First-principles data

Within DFT-r2SCAN, monoclinic Y₁₅LuO₂₄ (C2) is found to have a low-frequency dielectric constant of 12.8.

Within r2SCAN+rVV10, monoclinic In₂MgTe₂Se₂ (C2) is found to have a C11 of 67.4 GPa, a C12 of 26.4 GPa, a C13 of 10.6 GPa, a C22 of 40.7 GPa, a C23 of 23.5 GPa and a C33 of 44.7 GPa.

Mg3Hg3Se2S4 (Cm) was studied in optB88-vdW, where its calculated smallest valence-to-conduction band gap at the same k-point equals 0.851 eV.

rhombohedral CuIrCo₂Hf₄ (R-3m) was studied in DFT-r2SCAN, where its electron occupation of the 3d subshell per copper atom equals 9.6 and its DOS-weighted average of E − EF over occupied Cu 3d states equals -3.57 eV.

Within DFT-r2SCAN, hexagonal GaTi₂Zr₂C₃ (P6₃/mmc) is found to have an average interband dielectric loss factor ε″ over the 800–2500 nm band of 28.

Within DFT-r2SCAN, monoclinic AuK₅Cl₄ (C2/m) is found to have a lowest zone-centre optic mode frequency (negative when imaginary) of 41.42 cm-1, a ⟨ε∞⟩ of 2.548 and a static refractive index n(0) averaged over directions of 1.596.

Within DFT-r2SCAN, Zr4IrAg (P4/mmm) is found to have a C_abs/V of a small sphere in water (400–700 nm) of 14 μm²/μm³ and a C_abs/V of a small sphere in water (700–1350 nm) of 4.5 μm²/μm³.

monoclinic PtSiO₃ (C2/m) was studied in SCAN+rVV10, where its volume per atom equals 11.9 Å^3/atom.